We ran r2SCAN meta-GGA on orthorhombic CaNaClBr$_{2}$ (space group Cmcm) and found that its cell volume (Z = 4) is 556.9 Å³.
When α-TiCl$_{3}$ (space group R$\bar{3}$) is calculated with rev-vdW-DF2, the volume of the conventional unit cell (hexagonal axes) is 534.9 Å³ and the number of formula units Z is 6.